DFT results

compound  symmetry  functional  result
Cs$_{4}$NaBr$_{3}$ (cesium sodium bromide)  Im-3m  r²SCAN+rVV10  unit cell volume (16 atoms) 688.2 Å³
Cu2Sb-type MnAlGe  P4/nmm  DFT (r2SCAN)  unit cell volume (6 atoms) 89.04 Å³
In2AlAs2Sb  Imm2  DFT (PBEsol)  unit cell volume (12 atoms) 341.3 Å³
Ba$_{2}$BiInS$_{5}$ (barium bismuth indium sulfide)  Cmc2$_{1}$  DFT (PBEsol)  unit cell volume (Z = 4) 954.7 Å³
MgCd2S3  P3m1  PET-OMAD-S (machine-learned potential)  unit cell volume 288.3 Å³; number of atoms in the cell 12
IrGe$_{2}$ (iridium germanide)  C2/m  DFT (PBEsol)  unit cell volume (12 atoms) 195.1 Å³; volume per atom 16.26 Å³
TaIrAl$_{2}$ intermetallic  I-4m2  MACE-MPA-0 (machine-learned potential)  unit cell volume 122.8 Å³; number of atoms in the cell 8
AgCuAs2S2  Pmn21, orthorhombic  DFT (PBEsol)  unit cell volume 249.2 Å³; number of formula units Z 2; volume per atom 20.76 Å³
YB (yttrium boride)  Cmcm  DFT (r2SCAN)  unit cell volume (8 atoms) 147.7 Å³
Cd5S3SeTe  R3m  DFT (r2SCAN)  unit cell volume (hexagonal axes) 836.0 Å³; number of atoms in the cell 30
Hg3HfTi2N6  C2/m  mBEEF  unit cell volume (24 atoms) 329.1 Å³
Li$_{2}$Mn(CO$_{3}$)$_{2}$(O$_{2}$)  C2/c  r²SCAN+U  unit cell volume (Z = 4) 537.2 Å³
Zr4GaC3  R-3m  DFT (r2SCAN)  unit cell volume (hexagonal axes, Z = 3) 359.8 Å³
VNi intermetallic  P4/nmm  MS-PBEl  unit cell volume (Z = 2) 47.43 Å³; volume per atom 11.86 Å³
Ta$_{2}$AlC (tantalum aluminum carbide)  P-3m1  DFT (r2SCAN)  unit cell volume (Z = 1) 58.08 Å³; volume per atom 14.52 Å³
La$_{4}$ZrSc$_{3}$Bi$_{2}$Sb$_{2}$  C2  hybrid DFT (HSE06)  unit cell volume 698.1 Å³; number of formula units Z 2; volume per atom 29.09 Å³
Li$_{2}$Ag$_{2}$TiS$_{4}$ (lithium silver titanium sulfide)  I-42m  PET-OMAD-S+D3(BJ) (machine-learned potential)  unit cell volume 336.1 Å³; number of formula units Z 2; volume per atom 18.67 Å³
GeSi$_{3}$C$_{3}$Sn  P3m1  rev-vdW-DF2  unit cell volume (Z = 2) 227.8 Å³
HfTa$_{2}$MoC$_{4}$ (hafnium tantalum molybdenum carbide)  C2/m  PET-OMAD-S (machine-learned potential)  unit cell volume (Z = 2) 176.6 Å³
Ba$_{4}$N$_{2}$FCl  R-3m  r²SCAN-L  unit cell volume (hexagonal axes, Z = 3) 601.0 Å³; volume per atom 25.04 Å³
Cd3Zn2Se4Te  Imm2  DFT (PBEsol)  unit cell volume (20 atoms) 532.9 Å³; volume per atom 26.65 Å³
AlBN2  R3m  PET-MAD-S 1.6 (machine-learned potential)  unit cell volume (hexagonal axes) 97.98 Å³; number of formula units Z 3
Cu2GeTe3  Pm  r²SCAN+rVV10  unit cell volume 309.5 Å³; number of atoms in the cell 12; volume per atom 25.79 Å³
IrCu3  P-6m2  DFT (r2SCAN)  unit cell volume 49.88 Å³; number of formula units Z 1
BaZn$_{2}$Si$_{2}$ (barium zinc silicide)  I4/mmm  PET-OMAD-S (machine-learned potential)  unit cell volume 198.1 Å³; number of atoms in the cell 10
Ba$_{6}$Au$_{3}$SbAs$_{2}$  Immm  DFT (r2SCAN)  unit cell volume 788.7 Å³; number of atoms in the cell 24; volume per atom 32.86 Å³
Bi2AsS2  C2/m  rev-vdW-DF2  unit cell volume (20 atoms) 516.6 Å³
TlPF$_{6}$ (thallium(I) hexafluorophosphate)  R-3m  DFT-LDA  unit cell volume (hexagonal axes) 313.2 Å³; number of atoms in the cell 24; volume per atom 13.05 Å³
Hf$_{5}$ZrFeSn$_{2}$ intermetallic  Amm2  DFT (PBEsol)  unit cell volume (Z = 2) 363.8 Å³; volume per atom 20.21 Å³
W$_{2}$RhCo intermetallic  I4/mmm  vdW-DF-cx  unit cell volume (Z = 2) 109.2 Å³; volume per atom 13.64 Å³
Li$_{2}$ZrP$_{2}$ (lithium zirconium phosphide)  P-3m1  hybrid DFT (HSE06)  unit cell volume 84.30 Å³; number of atoms in the cell 5
SiGe  R-3m  GFN1-xTB (tight binding)  unit cell volume (hexagonal axes) 276.4 Å³; number of formula units Z 6; volume per atom 23.03 Å³